Simulation summary

We ran HSE06 with spin–orbit coupling on Bi2GeSe4 (R-3m) and found that its intrinsic electrical conductivity in the a direction divided by the relaxation time at room temperature is 0.0015 ×10¹⁸ per Ω m s, its intrinsic electrical conductivity in the a direction divided by the relaxation time at 600 K is 0.12 ×10¹⁸ per Ω m s, its intrinsic electrical conductivity in the a direction divided by the relaxation time at 900 K is 0.77 ×10¹⁸ per Ω m s, its σ_c/τ (undoped, 300 K) is 0.00039 ×10¹⁸ per Ω m s, its σ_c/τ (undoped, 600 K) is 0.035 ×10¹⁸ per Ω m s and its σ_c/τ (undoped, 900 K) is 0.25 ×10¹⁸ per Ω m s. When non-crystalline Si–C–N (49 at.% Si, 40 at.% C and 11 at.% N, 2.800 g/cc) is calculated with r2SCAN+rVV10 (remark: a learned potential made the glass; this method failed its lab check; its conductivities tend to be low), the AF thermal conductivity at room temperature is 1.42 W m⁻¹ K⁻¹ and the heat diffusivity at room temperature is 0.684 mm²/s. When SrCa2MgAu4 (R-3m) is calculated with DFT (r2SCAN), the real part of the dielectric function at 633 nm is -9.3 and the ε_2 at 633 nm is 11. When G-phase Nb6Co16Ge7 is calculated with DFT (r2SCAN), the net magnetization is 0.0 Bohr magnetons per atom. When ScHf2Ni4Ge2Si2 (Immm) is calculated with DFT (r2SCAN), the closest Ni–Si contact distance is 2.34 Å, the closest Ni–Ge contact distance is 2.41 Å, the closest Sc–Ge contact distance is 2.72 Å and the closest Hf–Ni contact distance is 2.74 Å. We ran r2SCAN+rVV10 on SrCaBi (P4/nmm) and found that its formation energy from the elements is -0.9 eV per atom. When BaGaAlH2 (P3m1) is calculated with hybrid DFT (HSE06), the theoretical electronic band gap is 0.0 eV. We ran DFT (r2SCAN) on Pb2MgPuO8 (Cmmm) and found that its effective mass of electrons is 11.00 m_e. When InTiNbO6 (P-31c) is calculated with DFT (r2SCAN), the oxygen electric field gradient (V_zz) is 4.65 ×10²¹ V/m², the electric field gradient asymmetry η at the oxygen nucleus is 0.31, the magnitude of C_Q(O) is 2.88 MHz and the highest zero-field quadrupole resonance frequency of the O nuclei is 0.847 MHz. We ran DFT (r2SCAN) on TaCuSi (Pnma) and found that its closest Cu–Si contact distance is 2.33 Å and its closest Ta–Si contact distance is 2.64 Å. When the (110) surface of Co2ZnGe (P4/mmm) (4.0 Å film) is calculated with PBEsol+DMFT, the maximum dynamically screened moment of a d shell in the paramagnetic state is 0.746 μ_B, the highest instantaneous on-site magnetic moment of the d electrons is 1.514 μ_B and the quasiparticle mass enhancement is 2.494. When the (001) surface plane of BaPtZnSn2 (P4/nmm) (top layer half a plane of Ba, then Pt) is calculated with DFT (r2SCAN), the E_vac − E_F is 1.9 eV. We ran MACE-MPA-0 (machine-learned potential) on YScGe2O7 (C2) ((001)-plane biaxial strain: -2.4%, cell clamped out of plane) and found that its frequency of the lowest Γ-point optical mode (negative values denote imaginary frequencies) is 55.07 cm⁻¹. When TlCuOsCl6 (C2) is calculated with r2SCAN+rVV10, the theoretical minimum vertical gap between the valence and conduction bands is 0.23 eV and the theoretical energy gap including spin-orbit interaction is 0.00 eV. We ran r2SCAN+rVV10 on Rb2SrGeCl6 (P21/c) and found that its 4p orbital population per Rb atom (occupied states) is 6.0, its band center ε_4p − E_VBM of occupied Rb states is -9.46 eV, its 4s orbital population per Ge atom (occupied states) is 2.0, its band center ε_4s − E_VBM of occupied Ge states is -5.37 eV, its 4p orbital population per Ge atom (occupied states) is 1.5 and its 3p orbital population per Cl atom (occupied states) is 5.7. In experiments on BN (zincblende, F-43m), the zone-centre LO phonon is 162 meV (approximate value, Raman spectroscopy) and the Debye temperature is 1700 K (derived from infrared spectrum, infrared spectroscopy). When rhombohedral BN is calculated with r2SCAN+rVV10, the phonon cutoff frequency is 1622 cm⁻¹, the maximum ω_LO(Γ) is 1622 cm⁻¹, the mean phonon frequency is 841 cm⁻¹, the Debye temperature from the mean phonon frequency is 1614 K, the width of the widest forbidden frequency range between phonon bands is 18 cm⁻¹ and the E_ZPE is 156.4 meV/atom. We ran DFT (r2SCAN) on HfNiRhPd (Pmmm) and found that its R at λ = 450 nm is 61 %, its R at λ = 550 nm is 57 %, its R at λ = 633 nm is 53 % and its R at λ = 650 nm is 52 %. We ran DFT (r2SCAN) on Ti3MoN4 (Pm-3m) and found that its closest Mo–N contact distance is 2.13 Å and its closest Ti–N contact distance is 2.13 Å. When the point defect Zr_Sc^0 in ScZrSnC (P-6m2) (32 atoms per supercell, pure elements as reference) is calculated with TM (remark: doubtful: it includes the strain energy of another functional's geometry), the E_f is -0.4 eV. We ran PBEsol with the coupling to phonons on CaNi5Si2 (Immm) and found that its γ is 12.66 mJ/(mol K²). When YIn2Al (P4/mmm) is calculated with DFT (r2SCAN), the real part of the dielectric function at 633 nm is -10 and the ε_2 at 633 nm is 37. We ran r2SCAN+rVV10 on YScC (C2/m) and found that its exfoliation energy (E_exf) is 125.7 meV/Å², its E_exf is 437 meV/atom, its N(E_F) of the monolayer is 0.63 per eV per atom, its work function of the layer is 4.03 eV and its net magnetic moment of the monolayer is 0.11 μB per formula unit. When CsTlAl2Cl8 (R-3) is calculated with r2SCAN shifted to the HSE06 gap with spin–orbit coupling, the refractive index at 589 nm (E ⊥ c) is 1.72 and the n (E ∥ c, λ = 589 nm) is 1.71. We ran DFT (r2SCAN) on ScSe (P63/mmc) and found that its incompressibility is 87 GPa.